First-principles data

Task: estimate the DFT-r2SCAN result for a neutral W-site vacancy (V(W)) in O12WY6 (space group R-3) (W-rich conditions).
Answer: unrelaxed formation energy 19.63 eV and change of net moment 0.0 μB

Task: estimate the DFT-r2SCAN result for a neutral Cu-site vacancy (V(Cu)) in CuSiZr (space group Pnma) (Cu-rich conditions).
Answer: unrelaxed formation energy 1.48 eV and change of net moment 0.0 μB

Task: estimate the DFT-r2SCAN result for a neutral Hf-site vacancy (V(Hf)) in HfLa6O12 (space group R-3) (Hf-rich conditions).
Answer: unrelaxed formation energy 18.31 eV

Q: What does DFT-r2SCAN give for a neutral Ca-site vacancy (V(Ca)) in Ca3O12Te2Zn3 garnet (Ca-rich conditions)?
A: The unrelaxed formation energy is 11.47 eV and the change of net moment is 2 μB.